Computed values

3R-TaSe2 (R3m) was studied in r²SCAN+rVV10, where its mean Bader basin volume (Ta) equals 13.9 Å³ and its mean Bader basin volume (Se) equals 26.5 Å³. orthorhombic Ta2NiSe5 was studied in r²SCAN+rVV10, where its density equals 7.65 g/cm³, its energy above competing phases equals -25 meV/atom, its cohesive energy equals 5.22 eV/atom and its states at Fermi level equals 0.18 per eV per atom. Within phonons alone in r²SCAN, at 300 K, Ti5HgB8 (P-6m2) is found to have a mean free path of electrons at 300 K in r2SCAN of 17.5 nm. BiCo2BP2O10 (P2_1/m) was studied in r²SCAN+U, where its field gradient Vzz (Bi) equals -64.7 ×10²¹ V/m², its field gradient's asymmetry (Bi) equals 0.36, its quadrupole coupling size (Bi) equals 661 MHz, its highest NQR line (Bi) equals 109 MHz, its field gradient Vzz (Co) equals -7.96 ×10²¹ V/m² and its field gradient's asymmetry (Co) equals 0.91. Within r²SCAN+rVV10, Ba6Sb2PS (P2_1/c) is found to have a nearest neighbours (Ba–P) of 3.09 Å, a nearest neighbours (Ba–S) of 3.11 Å and a nearest neighbours (Ba–Sb) of 3.49 Å. C10H12FeN6O2PdS4(0 1 1) (P-1) (C termination above H, from the bulk band edges) was studied in HSE06, where its surface electron affinity equals 4.01 eV. Au2CrO2 (P-3m1) (+1% biaxial strain in the (0001) plane) was studied in LDA (remark: doubtful), where its density of states within about 0.2 eV of the Fermi level equals 0.477 states/eV per atom. Within r²SCAN, Ca2Pd3Cu (R-3m) is found to have a resistivity times mean free path, ρλ (along c) of 15.31 10⁻¹⁶ Ω m². Within r²SCAN, BaCa3Ge2 (Pmc2_1) is found to have an elastic constant (C44) of 19.7 GPa, an elastic constant (C55) of 22.4 GPa and an elastic constant (C66) of 22.2 GPa. TiV2Ga (P4_2/mmc) was studied in r²SCAN with spin–orbit coupling, where its orbital moments (spins along c, V) equals -0.019 μB and its orbital moments (spins along a, V) equals -0.018 μB. Within HSE06 with spin–orbit coupling, holes in CaCrO4 (Cmcm) is found to have a Seebeck coefficient at 900 K (doping 1e+18 per cm³) of 804 μV/K, a Seebeck coefficient at 900 K (doping 1e+19 per cm³) of 605 μV/K, a Seebeck coefficient at 900 K (doping 1e+20 per cm³) of 407 μV/K and a Seebeck coefficient at 900 K (doping 1e+21 per cm³) of 211 μV/K. SrCuO2 (Cmmm) was studied in PBEsol+DMFT, where its largest lasting moment of a d shell in the paramagnet equals 0.787 μB and its largest instantaneous moment of a d shell equals 0.918 μB.